With r2SCAN+rVV10, we obtain for monoclinic C14H11FN2O3 (space group Cc) a formation energy relative to the convex hull of 335 meV per atom, a crystal binding energy relative to isolated atoms of 5.11 eV/atom and a density of 1.60 g/cc. With r2SCAN meta-GGA, we obtain for cubic Na1 Sn1 Sr1 Tl1 (space group F-43m) a formation energy relative to the convex hull of 52 meV per atom, a crystal binding energy relative to isolated atoms of 2.48 eV/atom, a density of 5.94 g/cc and a formation enthalpy with spin-orbit coupling of -0.439 eV/atom.